Computed values

| Formula | Space group | Theory | Result |
|---|---|---|---|
| KBa4Np3O12 | #148 | r²SCAN+U | total spin moment 6.0 μB per formula unit |
| MnAl2VSe5 | #156 | DFT (r2SCAN) | net magnetic moment 0.00 μB per formula unit |